Sr$_{3}$Rh$_{8}$B$_{6}$ [Fmmm] was studied in DFT-r2SCAN, where its cell volume equals 950.6 Å³, its number of atoms in the cell equals 68 and its volume per atom equals 13.98 Å³.
tantalum [Im$\bar{3}$m] was studied in DFT-PBEsol, where its unit cell volume equals 35.36 Å³, its number of atoms in the cell equals 2 and its volume per atom equals 17.68 Å³.
MnF3 [P3121] was studied in r2SCAN+U, where its unit cell volume (Z = 6) equals 307.4 Å³.
CaFe3Si2 [P63/mmc] was studied in DFT-r2SCAN, where its volume of the conventional unit cell equals 188.5 Å³ and its number of atoms in the cell equals 12.
Within r2SCANh, Ba2(SeO3)(SeO4) [P21/m] is found to have a unit cell volume of 366.7 Å³, a number of atoms in the cell of 22 and a volume per atom of 16.67 Å³.
Within PBE+D3, InAlN$_{2}$ [P3m1] is found to have a unit cell volume of 52.05 Å³ and a number of atoms in the cell of 4.
Within DFT-r2SCAN, Cr2O3 [R-3c] is found to have a unit cell volume (hexagonal axes) of 288.9 Å³ and a number of atoms in the cell of 30.
Within DFT-r2SCAN, CaSn$_{3}$S$_{4}$ [Pm$\bar{3}$m] is found to have a unit cell volume of 193.8 Å³, a number of formula units Z of 1 and a volume per atom of 24.22 Å³.
calcium oxide [P6$_{3}$/mmc] was studied in rigid-ion Morse (force field), where its volume of the unit cell equals 67.04 Å³, its number of formula units Z equals 2 and its volume per atom equals 16.76 Å³.
Within DFT (LDA), RhB [P63/mmc] is found to have a conventional cell volume (Z = 2) of 39.25 Å³ and a volume per atom of 9.812 Å³.
Mg$_{2}$VO$_{3}$ [P$\bar{3}$m1] was studied in r2SCAN+U+rVV10, where its unit cell volume (6 atoms) equals 56.76 Å³ and its volume per atom equals 9.460 Å³.
Within r2SCAN+rVV10, ScRhGe [P$\bar{6}$2m] is found to have a volume of the unit cell (Z = 3) of 146.2 Å³ and a volume per atom of 16.25 Å³.